Within r2SCAN+rVV10, C$_{8}$H$_{16}$Cu$_{4}$I$_{4}$S$_{4}$ (P4/n) is found to have an occupation n_5p per I atom of 5.5 and a barycentre of the filled part of the I 5p band referenced to the valence band edge E$_{v}$ of -2.34 eV.
Within r2SCAN+U, Na₃CoIn₃O₈ (R-3m) is found to have an occupation n_2p per O atom of 5.0 and a barycentre of the filled part of the O 2p band referenced to the valence band edge E$_{v}$ of -1.95 eV.
Sc5CoPd4 (P4/mmm) was studied in r2SCAN, where its occupation n_3d per Sc atom equals 1.8, its Sc 3d-band center vs. E$_{F}$ (occupied states) equals -2.29 eV, its occupation n_3d per Co atom equals 7.9, its Co 3d-band center vs. E$_{F}$ (occupied states) equals -2.03 eV, its occupation n_4d per Pd atom equals 9.3 and its Pd 4d-band center vs. E$_{F}$ (occupied states) equals -3.69 eV.
Within r2SCAN, ZrHfB$_{3}$ (Cmcm) is found to have an occupation n_5d per Hf atom of 3.0, a Hf 5d-band center vs. E$_{F}$ (occupied states) of -2.18 eV, an occupation n_4d per Zr atom of 2.9, a Zr 4d-band center vs. E$_{F}$ (occupied states) of -3.24 eV, an occupation n_2p per B atom of 2.5 and a B 2p-band center vs. E$_{F}$ (occupied states) of -3.98 eV.